With DFT (r2SCAN), we obtain for orthorhombic Pt2Pd2P (#37) a Pd 4d partial density of states at the Fermi level per eV per Pd atom of 0.43, a Pt 5d partial density of states at the Fermi level per eV per Pt atom of 0.53 and a P 3p partial density of states at the Fermi level per eV per P atom of 0.38.
With DFT (PBEsol), we obtain for CrFe2Al (P4/mmm) a lowest ω_opt(Γ) (< 0 if imaginary) of 226.5 cm-1.
Calculations on the (201) facet of monoclinic Pt2Y6C (#12) with DFT (r2SCAN) yield a work function Φ of 3.08 eV.
With DFT (r2SCAN), we obtain for orthorhombic Al4Mn3 (#71) (remark: the magnetic order is undecided) a largest site-resolved magnetic moment of 3.38 Bohr magnetons, a saturation magnetisation μ_0M_s of 0.00 T, a magnitude of the spin polarisation P at the Fermi energy of 0.00 % and an energy of the lowest non-ferromagnetic order relative to the ferromagnetic state of -95 meV per magnetic atom.
With DFT (r2SCAN), we obtain for TiZn2 on AlN(000-1) an interface energy of 2.02 J/m2.
Calculations on monoclinic TaZr7Hf4N12 (#12) with DFT (r2SCAN) yield a density of 10.01 g/cm3, a formation energy ΔE_cp relative to the most competing phases of 73 meV/atom, a cohesive energy (E_coh) of 7.29 eV atom⁻¹ and a DOS at E_F of 0.34 per eV per atom.
Calculations on a neutral Fe vacancy in Ca2Fe2O5 (Pnma) (site 4a at 0 0 0, Fe-rich) with r²SCAN+U yield a Δμ_tot of 2 Bohr magnetons.
Calculations on triclinic C34H28CoN4O10 (#2) with r²SCAN+rVV10 yield a mean Bader charge on nitrogen atoms of -1.35 e, a mean Bader charge on hydrogen atoms of 0.21 e, a mean Bader charge on cobalt atoms of 1.43 e, a mean Bader charge on carbon atoms of 0.32 e and a mean Bader charge on oxygen atoms of -1.27 e.
With DFT (r2SCAN), we obtain for tetragonal CaB2C2 (#140) a density of 2.70 g/cm3, a formation energy ΔE_cp relative to the most competing phases of -71 meV/atom and a cohesive energy (E_coh) of 6.37 eV atom⁻¹.
Calculations on trigonal Zn4Hg3CdS8 (#156) with SevenNet-0 (machine-learned potential) yield a Hill-averaged shear modulus G_H of 18.66 GPa, a Hill Young's modulus E_H of 50.46 GPa, a stiffness matrix element C11 of 81.90 GPa, a stiffness matrix element C12 of 46.45 GPa, a stiffness matrix element C13 of 38.34 GPa and a stiffness matrix element C33 of 102.4 GPa.
With evGW+BSE, we obtain for cubic FeLiCs2Cl6 (#225) (remark: not the ground state) an E_b^exc of the direct-exciton ground state of 1.653 eV, an energy of the lowest optically active exciton of 4.880 eV and a RI at 589 nm (incl. excitons) of 1.712.
With hybrid DFT (HSE06), we obtain for Te vacancy in MgCd3Te4 (P-43m) (remark: further charges may be stable) an ε(2+/0) − E_v of 1.19 eV, an E_c − ε(2+/0) of 0.80 eV, an ε(0/2-) − E_v of 1.94 eV and an E_c − ε(0/2-) of 0.06 eV.
Calculations on the vanadium 2p3/2 core state in monoclinic divanadium trioxide with hybrid DFT (HSE06) yield a core-level-to-VBM binding energy difference of 511.16 eV.
Calculations on the (10-1) facet of monoclinic Ta3LaO9 (#11) with DFT (r2SCAN) yield a specific surface energy of 0.52 J/m2.
With r²SCAN+U, we obtain for TlPu3O9 (P-1) an opposite-spin valence band edge below the VBM of 0.66 eV and an energy of the other spin channel's band edge above the conduction band minimum of 0.76 eV.
With DFT (PBEsol), we obtain for trigonal tristrontium diarsenide (Sr3As2) (#164) (lattice fixed to that of Ca3As2) (remark: doubtful) a static dielectric constant of 14.4.
Calculations on tetragonal Cu2RbTeSe (#107) with DFT (r2SCAN) yield a mean atomic volume of 24.6 A^3/atom.
With r²SCAN+rVV10, we obtain for the cubic LiI(110)/monoclinic BaBiO3(10-1) interface an ideal work of separation (W_sep) of 0.734 J/m2, a shortest distance across the interface of 1.82 angstrom and an interface dipole potential of 0.316 eV.
Calculations on cubic PbMgLi2 (#225) with HSE06+SOC yield an intrinsic carrier density at 300 K of 2.8e+21 cm⁻³, an intrinsic carrier density at 600 K of 2.8e+21 cm⁻³ and an intrinsic carrier density at 900 K of 2.9e+21 cm⁻³.
With HSE06+SOC, we obtain for mobile holes (h⁺) in triclinic C12H2AgBr2N4 (#2) a (PF/τ)_max (300 K) of 8.1 ×10¹⁰ W/(m K² s), a (PF/τ)_max (600 K) of 8.6 ×10¹⁰ W/(m K² s) and a (PF/τ)_max (900 K) of 7.0 ×10¹⁰ W/(m K² s).
With r²SCAN+U+rVV10, we obtain for Mn2I3Cl (C2/m) an E_hull of 21 meV/atom, a density of 4.50 g/cm3 and a heat of formation with spin-orbit effects included of -1.010 eV atom⁻¹.
Calculations on Ti2AlSi2 (P4/mbm) with DFT (r2SCAN) yield an imaginary part of the interband dielectric function at 0.5 eV of 41, an imaginary part of the interband dielectric function at 0.75 eV of 28, an imaginary part of the interband dielectric function at 1 eV of 20, an imaginary part of the interband dielectric function at 1.25 eV of 17, an imaginary part of the interband dielectric function at 1.5 eV of 17 and an imaginary part of the interband dielectric function at 2 eV of 26.
With DFT (r2SCAN), we obtain for the (111) surface of Cu6MgO8 (Fm-3m) (ending in 3 O over Cu3Mg) a work function Φ of 6.31 eV.
Calculations on K3Tl(SO4)2 (P-3m1) with DFT (r2SCAN) yield an effective mass of holes in the a–b plane of 2.7 m0 and a m*_h,∥c of 4.2 m0.